First-principles data

MnNbS5(101) surface (P21/m, No. 11), top layer S, then S, S and S
functional: r2SCAN+rVV10
local magnetic moment of the topmost Mn atoms: 3.23 Bohr magnetons

Eu2AuGe3 (Fmmm), (001) surface, ending in half a plane of Eu over 2 Ge
functional: r2SCAN meta-GGA
local magnetic moment of the topmost Eu atoms: 6.80 Bohr magnetons

CoPd3Cu2(100) surface (P4/mmm, No. 123), top layer half a plane of Pd, then CoCu2
functional: r2SCAN meta-GGA
local magnetic moment of the topmost Co atoms: 2.26 Bohr magnetons

CoFeO(PO4) (Pnma, No. 62), (001) surface plane, top layer 2 O, then Fe
functional: r2SCAN+U
local magnetic moment of the topmost Fe atoms: 3.70 Bohr magnetons
local magnetic moment of the topmost Co atoms: 2.54 Bohr magnetons

Ni3VTe2Se2(110) surface (Cmm2, No. 35), top layer half a plane of Ni, then Te
functional: r2SCAN meta-GGA
local magnetic moment of the topmost Ni atoms: 0.61 Bohr magnetons
local magnetic moment of the topmost V atoms: 0.20 Bohr magnetons

CsBa2Cr2F11(001) surface (I4/mmm, No. 139), top layer half a plane of CsF, then Cr
functional: r2SCAN+U
local magnetic moment of the topmost Cr atoms: 2.33 Bohr magnetons

OsBr4 (Pbca), (011) surface, ending in Br over Br, OsBr3 and OsBr3
functional: r2SCAN+rVV10
local magnetic moment of the topmost Os atoms: 1.10 Bohr magnetons

Ni3(BO3)2 kotoite(010) surface, top layer O, then half a plane of B, 2 O and 3 Ni
functional: r2SCAN+U
local magnetic moment of the topmost Ni atoms: 1.61 Bohr magnetons